r²SCAN predicts that palladium antimonide (Pd<sub>2</sub>Sb) in #189 has a unit cell volume (Z = 3) of 156.2 Å³ and a volume per atom of 17.35 Å³.
r2SCAN+SOC gives the In-La-Pt-Al compound InLaPt<sub>2</sub>Al<sub>2</sub> in #164 a unit cell volume (6 atoms) of 120.9 Å³.
PET-MAD-S 1.6 (machine-learned potential) gives beta-bismuth(III) fluoride (remark: doubtful: it relaxed to a cell whose proportions differ from the given one's by over 8%) a unit cell volume of 220.2 Å³ and a number of formula units Z of 4.
PET-OMat-S (machine-learned potential) gives MgCd<sub>4</sub>STe<sub>2</sub>Se<sub>2</sub> in #12 a unit cell volume (20 atoms) of 497.1 Å³.